First-principles data

- TiUF7 (P2_1): r2SCAN+U shifted to the HSE06 gap n(589 nm, E ⊥ ab) 1.60, refractive index along the b axis at 589 nm 1.75, index of refraction for a-polarized light (589 nm) 1.78
- tetragonal In2S3, T/K = 600: r2SCAN lattice heat conductivity 1.2 W/m·K, lattice thermal conductivity κl in the absence of isotopic disorder 1.2 W/m·K, lattice thermal conductivity at a grain size of 100 nm 0.91 W/m·K, thermal diffusivity of the lattice 0.73 mm²/s, ρc_v 1.68 MJ/(m³ K), heat-capacity-weighted phonon–phonon linewidth in per cent of frequency 6.0
- Au2ZnO4 (I4_1/amd): r2SCAN conduction-band density-of-states effective mass 2.7 m_e, effective density of states at the conduction band edge at room temperature 1.1e+20 per cm³, energy of the next conduction band above the lowest one 0.16 eV, hole mass 2.0 m_e, mdh* 1.9 m_e, effective density of states in the valence band at room temperature 6.4e+19 per cm³
- Mg4Te3S (Pmm2): r2SCAN enthalpy of formation -1.2 eV per atom